{"formula": "Mo(110)/rutile-type SnO₂(110)", "xc": "r²SCAN+rVV10", "spacing [Å]": 1.51}
{"formula": "Rh(111)/MnP-type NiSi(210)", "xc": "r²SCAN+rVV10", "spacing [Å]": 1.54}
{"formula": "CuPd(110)/Sr-ended orthorhombic perovskite-type SrHfO₃(101)", "xc": "r²SCAN+rVV10", "spacing [Å]": 2.42}
{"formula": "Cu(111) on NaCl(001) (rock salt structure)", "xc": "r²SCAN+rVV10", "spacing [Å]": 2.90}